Calculated properties

r2SCAN+rVV10 predicts that monoclinic Ti₃Te₄ [C2/m] has a bandgap calculated with spin–orbit coupling (SOC) of 0.00 eV.
r²SCAN gives rhombohedral Mg₂Nb₂Ir₃ [R-3m] a bandgap calculated with spin–orbit coupling (SOC) of 0.00 eV.
r²SCAN gives BiIn2UO8 [Cmmm] a bandgap calculated with spin–orbit coupling (SOC) of 0.00 eV.
r²SCAN predicts that trigonal Ba₃YSn₂O₉ [P-3m1] has a bandgap calculated with spin–orbit coupling (SOC) of 0.00 eV.
r2SCAN+rVV10 gives Cs3Ce3SnS8 [R-3m] a bandgap calculated with spin–orbit coupling (SOC) of 0.00 eV.
HSE06 predicts that a random alloy of GaSe0.625S0.375 [P63/mmc] has a bandgap calculated with spin–orbit coupling (SOC) of 2.08 eV, a computed direct gap E_g^dir of 2.20 eV and a computed E_g bowing factor of -0.01 eV.
r2SCANh predicts that rhombohedral YGa₁₅As₁₂P₄ [R3m] has a bandgap calculated with spin–orbit coupling (SOC) of 1.66 eV, a mass density of 4.95 g cm⁻³ and an energy relative to competing phases of 78 meV/atom.
r2SCAN+U predicts that monoclinic MnPtAsO₆ [C2/c] has a bandgap calculated with spin–orbit coupling (SOC) of 0.00 eV.
HSE06 gives monoclinic Ca₂PtGaO₆ [P2₁/c] a bandgap calculated with spin–orbit coupling (SOC) of 0.00 eV.
r²SCAN gives Ca2CuAu7 [P-4m2] a bandgap calculated with spin–orbit coupling (SOC) of 0.00 eV.
r2SCAN+rVV10 predicts that rhombohedral Rb₄ScPu₃S₈ [R-3m] has a bandgap calculated with spin–orbit coupling (SOC) of 0.60 eV.
r²SCAN gives HfZr2Ir [I-42m] a bandgap calculated with spin–orbit coupling (SOC) of 0.00 eV.
r²SCAN predicts that monoclinic Sc₅Ir [C2/m] has a bandgap calculated with spin–orbit coupling (SOC) of 0.00 eV.
r²SCAN gives tetragonal SrLaPt [P4/mmm] a bandgap calculated with spin–orbit coupling (SOC) of 0.00 eV.
r²SCAN predicts that Ti3Rh4Sn [Pmma] has a bandgap calculated with spin–orbit coupling (SOC) of 0.00 eV.
r²SCAN predicts that PdPtAu6 [P4/mmm] has a bandgap calculated with spin–orbit coupling (SOC) of 0.00 eV.
r²SCAN predicts that Zr2Cu2Sn [Cmmm] has a bandgap calculated with spin–orbit coupling (SOC) of 0.00 eV.
r²SCAN predicts that MgWIr2 [P4/mmm] has a bandgap calculated with spin–orbit coupling (SOC) of 0.00 eV.
HSE06 predicts that monoclinic HfTe₃ [P2₁/m] has a bandgap calculated with spin–orbit coupling (SOC) of 0.00 eV.
HSE06 gives a random solid solution of CdZnS (Cd content 37.5%) [P6₃mc] a bandgap calculated with spin–orbit coupling (SOC) of 2.84 eV and a computed E_g bowing factor of 0.72 eV.
HSE06 gives a random alloy of Cu2CdSnTe2S2 [I-42m] a bandgap calculated with spin–orbit coupling (SOC) of 0.72 eV, a computed E_g bowing factor of 0.50 eV and a band gap bowing with SOC of 0.25 eV.
r2SCAN+rVV10 gives Y3ZrSb4 [P2/c] a bandgap calculated with spin–orbit coupling (SOC) of 0.00 eV.
r²SCAN gives rhombohedral La₃Pt₂ [R-3] a bandgap calculated with spin–orbit coupling (SOC) of 0.00 eV.
HSE06 predicts that monoclinic Ti₄Ta₂C₃S₃ [C2/c] has a bandgap calculated with spin–orbit coupling (SOC) of 0.00 eV.